First-principles data

rhombohedral CrCsTe2 (No. 166) | MS0 | electron effective mass 0.38 m_e
hexagonal MoZnN2 (No. 194), (0001) slab | r2SCAN meta-GGA (remark: may be polar) | surface energy 2.09 J/m2
Ca2PtGa2 (C2/m) | r2SCAN meta-GGA | volume 22.6 Å³/atom
8H-zinc sulfide, point defect F_S, 2b position, fractional coordinates 1/3, 2/3, 0.84 | HSE06 hybrid DFT | transition level above valence band (+1/-1) 2.64 eV | transition level below conduction band (+1/-1) 0.75 eV